Computed values

| Formula | Symmetry | Method | RMS atomic displacement (Mg, a axis, 298 K) [Å] | RMS atomic displacement (Mg, b axis, 298 K) [Å] | Root mean square atomic displacement (Mg, ∥ c, 298 K) [Å] | RMS atomic displacement (Pd, a axis, 298 K) [Å] | RMS atomic displacement (Pd, b axis, 298 K) [Å] | Root mean square atomic displacement (Pd, ∥ c, 298 K) [Å] |
|---|---|---|---|---|---|---|---|---|
| Pd₃Mg₂O₈ | C2/m | r²SCAN | 0.080 | 0.074 | 0.083 | 0.069 | 0.055 | 0.057 |